First-principles data

Within MACE-MPA-0 (machine-learned potential), Ca1 Mg1 O8 Pt6 (Pm-3) is found to have a unit cell volume (Z = 1) of 196.2 Å³.
lonsdaleite-type tin was studied in r²SCAN, where its conventional cell volume (4 atoms) equals 141.4 Å³.
Bi1 Hf6 Mg29 N4 (P3m1) was studied in r²SCAN, where its unit cell volume (Z = 1) equals 826.4 Å³.
Al2 Cu3 Ta1 (P4/mmm) was studied in optPBE-vdW, where its unit cell volume equals 83.75 Å³ and its number of formula units Z equals 1.
CrF3 (chromium trifluoride) (R-3c) was studied in r²SCAN, where its unit cell volume (hexagonal axes) equals 277.8 Å³, its number of formula units Z equals 6 and its volume per atom equals 11.58 Å³.
Within PET-OMAD-S (machine-learned potential), Ag4 Cu1 Mg3 (C222) is found to have a conventional cell volume of 265.6 Å³, a number of formula units Z of 2 and a volume per atom of 16.60 Å³.
Within r²SCAN, CaAuZn (Pnma) is found to have a conventional cell volume of 252.8 Å³, a number of formula units Z of 4 and a volume per atom of 21.07 Å³.
Mo1 Nb1 Si8 Ti2 Zr4 (Cm) was studied in PBE, where its unit cell volume equals 522.6 Å³ and its number of atoms in the cell equals 32.